AgAl$_3$PtRh (P4mm) was studied in r2SCAN, where its conventional cell volume (Z = 1) equals 87.45 Å³.
Within r2SCAN, CoS$_5$Y$_6$ (C2/m) is found to have a conventional cell volume of 521.0 Å³ and a number of atoms in the cell of 24.
Ga3AlP4 (I-42m) was studied in HSE06, where its conventional cell volume equals 326.9 Å³ and its number of formula units Z equals 2.
Within r2SCAN50+SOC, OS$_5$Zn$_6$ (Pm) is found to have a conventional cell volume (12 atoms) of 217.3 Å³.
Within rigid-ion Morse (force field), O$_7$Si$_2$SrZr (C2) is found to have a conventional cell volume of 287.7 Å³, a number of atoms in the cell of 22 and a volume per atom of 13.08 Å³.
Al$_9$CaPt (P6$_3$/mmc) was studied in r2SCAN, where its conventional cell volume equals 404.8 Å³ and its number of formula units Z equals 2.
BCoLaO$_4$ (Pm) was studied in r2SCAN, where its conventional cell volume (7 atoms) equals 84.49 Å³.
CaIn$_2$Pt$_4$Y (P-6m2) was studied in PBEsol, where its conventional cell volume (Z = 1) equals 158.6 Å³.
Within r2SCAN, ordered In$_{0.75}$Ga$_{0.25}$Sb (P-4m2) is found to have a conventional cell volume of 268.9 Å³, a number of atoms in the cell of 8 and a volume per atom of 33.62 Å³.
Within HSE06, Al$_4$As$_3$InN$_2$ (I-4m2) is found to have a conventional cell volume of 352.3 Å³ and a number of formula units Z of 2.
AgIn$_2$NaSe$_4$ (Fmm2) was studied in PET-MAD-S 1.6 (machine-learned potential), where its conventional cell volume equals 927.8 Å³, its number of formula units Z equals 4 and its volume per atom equals 28.99 Å³.
Within GFN1-xTB (tight binding), Si$_2$Sn (I-4m2) is found to have a conventional cell volume (12 atoms) of 301.7 Å³ and a volume per atom of 25.14 Å³.
La$_5$Y$_3$ (Pmmm) was studied in r2SCAN, where its conventional cell volume equals 290.7 Å³ and its number of formula units Z equals 1.
Within SevenNet-0 (machine-learned potential), Al$_2$O$_6$SrTi (I-42m) is found to have a conventional cell volume (20 atoms) of 204.2 Å³.
Within r2SCAN+U, Mo2O3 (Pbcn) is found to have a conventional cell volume of 232.4 Å³ and a number of formula units Z of 4.
Within PET-OMAD-S (machine-learned potential), AsB$_4$P$_3$ (Cm) is found to have a conventional cell volume of 193.1 Å³ and a number of atoms in the cell of 16.